Calculated properties

r²SCAN predicts that LiNi2Sn (Fm-3m) has a bulk modulus of 123 GPa.

PET-OMAD-S (machine-learned potential) gives PbHgSe2 (Pnma) a bulk modulus of 30 GPa.

r²SCAN predicts that La3ScAl8 (P3m1) has a bulk modulus of 73 GPa.

r²SCAN gives Ti9C2N4 (P-3c1) a bulk modulus of 230 GPa.